{"compound": "BaCuGe2Zn", "space_group": "I-4m2", "method": "DFT-r2SCAN", "Ba-site Vzz [×10²¹ V/m²]": 3.07, "asymmetry parameter of the electric field gradient at Ba": 0.00, "magnitude of the Ba quadrupole coupling constant [MHz]": 17.5, "highest nuclear quadrupole resonance frequency of barium [MHz]": 8.76, "Cu-site Vzz [×10²¹ V/m²]": -0.99, "asymmetry parameter of the electric field gradient at Cu": 0.00}
{"compound": "CsF7In2Zn2", "space_group": "R32", "method": "DFT-r2SCAN", "Cs-site Vzz [×10²¹ V/m²]": 5.67, "asymmetry parameter of the electric field gradient at Cs": 0.00, "magnitude of the Cs quadrupole coupling constant [MHz]": 0.471, "highest nuclear quadrupole resonance frequency of cesium [MHz]": 0.101, "Zn-site Vzz [×10²¹ V/m²]": 3.83, "asymmetry parameter of the electric field gradient at Zn": 0.00}
{"compound": "F6H2Mn", "space_group": "C2/c", "method": "r²SCAN+U+rVV10", "Mn-site Vzz [×10²¹ V/m²]": 3.16, "asymmetry parameter of the electric field gradient at Mn": 0.53, "magnitude of the Mn quadrupole coupling constant [MHz]": 25.2, "highest nuclear quadrupole resonance frequency of manganese [MHz]": 7.21, "H-site Vzz [×10²¹ V/m²]": 3.65, "asymmetry parameter of the electric field gradient at H": 0.01}
{"compound": "Na3Sc3Te8Ti", "space_group": "R-3m", "method": "r²SCAN+rVV10", "Na-site Vzz [×10²¹ V/m²]": -0.143, "asymmetry parameter of the electric field gradient at Na": 0.10, "magnitude of the Na quadrupole coupling constant [MHz]": 0.359, "highest nuclear quadrupole resonance frequency of sodium [MHz]": 0.180, "Sc-site Vzz [×10²¹ V/m²]": -0.68, "asymmetry parameter of the electric field gradient at Sc": 0.11}
{"compound": "CdCl6FeRb2", "space_group": "C2/m", "method": "r²SCAN+U+rVV10", "Cd-site Vzz [×10²¹ V/m²]": 1.57, "asymmetry parameter of the electric field gradient at Cd": 0.90}
{"compound": "Cd4SeF6", "space_group": "R-3m", "method": "DFT-r2SCAN", "Se-site Vzz [×10²¹ V/m²]": 8.23, "asymmetry parameter of the electric field gradient at Se": 0.00}
{"compound": "Ra2LuPoO6", "space_group": "Fm-3m", "method": "DFT-r2SCAN", "Ra-site Vzz [×10²¹ V/m²]": 0.00, "O-site Vzz [×10²¹ V/m²]": 7.53, "asymmetry parameter of the electric field gradient at O": 0.00, "magnitude of the O quadrupole coupling constant [MHz]": 4.66, "highest nuclear quadrupole resonance frequency of oxygen [MHz]": 1.40}
{"compound": "AuSnTe2Tl", "space_group": "P2/c", "method": "r²SCAN+rVV10", "Tl-site Vzz [×10²¹ V/m²]": 3.74, "asymmetry parameter of the electric field gradient at Tl": 0.69, "Sn-site Vzz [×10²¹ V/m²]": 14.2, "asymmetry parameter of the electric field gradient at Sn": 0.29, "Te-site Vzz [×10²¹ V/m²]": -31.4, "asymmetry parameter of the electric field gradient at Te": 0.61}